DFT results

Q: What does DFT-r2SCAN give for GdIn2 (space group P6/mmm)?
A: The unit cell volume is 76.71 Å³ and the number of formula units Z is 1.

Task: estimate the revPBE+D3(BJ) result for CuPt-ordered InGaP2 (space group R3m).
Answer: unit cell volume (hexagonal axes) 275.2 Å³ and number of formula units Z 3

Task: estimate the DFT-r2SCAN result for calcite CaCO3 (space group R-3c).
Answer: unit cell volume (hexagonal axes, 30 atoms) 367.8 Å³

Task: estimate the DFT-r2SCAN result for RbAgF6 (space group R-3).
Answer: unit cell volume (hexagonal axes, 24 atoms) 374.9 Å³

Q: What does HSE06+D3 give for HgTe (space group P3_221)?
A: The unit cell volume is 175.4 Å³ and the number of formula units Z is 3.

Q: What does r2SCAN+rVV10 give for CdGaSbTe (space group R3m)?
A: The unit cell volume (hexagonal axes, Z = 3) is 375.8 Å³.

Task: estimate the DFT-r2SCAN result for ordered MgSnAs1.5P0.5 (space group C2).
Answer: unit cell volume (16 atoms) 430.7 Å³

Q: What does r2SCAN+rVV10 give for Ba5Bi4 (space group Cmce)?
A: The unit cell volume is 1534 Å³, the number of formula units Z is 4 and the volume per atom is 42.60 Å³.

Q: What does DFT-PBE give for TiMoN (space group R3m)?
A: The unit cell volume (hexagonal axes, Z = 3) is 110.7 Å³.

Task: estimate the DFT-r2SCAN result for MgHfZn2 (space group P3).
Answer: unit cell volume 420.7 Å³, number of atoms in the cell 24 and volume per atom 17.53 Å³

Task: estimate the r2SCAN+rVV10 result for Zr3Pd2In (space group P4/mmm).
Answer: unit cell volume 116.7 Å³ and number of formula units Z 1

Q: What does DFT-r2SCAN give for Al4N3P (space group P3m1)?
A: The unit cell volume is 99.78 Å³ and the number of formula units Z is 1.